Task: estimate the DFT-r2SCAN result for ZrTiSn in I4/mmm.
Answer: energy of formation -0.5 eV per atom

Task: estimate the DFT-PBEsol result for FeCoPd4Cu10 in C2/m.
Answer: energy of formation 0.1 eV per atom

Task: estimate the DFT-r2SCAN result for SrIrF$_6$ in R$\bar{3}$.
Answer: energy of formation -2.6 eV per atom

Q: What does PET-OMat-S+D3(BJ) (machine-learned potential) give for Hg$_3$S$_2$Te in P3m1?
A: The energy of formation is -0.1 eV per atom.

Task: estimate the r²SCAN+U result for K2NaUCl6 in P21/c.
Answer: energy of formation -2.2 eV per atom

Task: estimate the DFT-PBEsol result for cubic TlCaF$_3$ (remark: doubtful: two programs disagree under PBEsol).
Answer: energy of formation -3.0 eV per atom

Task: estimate the r²SCAN+U result for Ra$_4$CoRe$_2$O$_{12}$ in R$\bar{3}$m.
Answer: energy of formation -2.5 eV per atom

Q: What does WC give for NiPd$_2$Zn in Fm$\bar{3}$m?
A: The energy of formation is -0.3 eV per atom.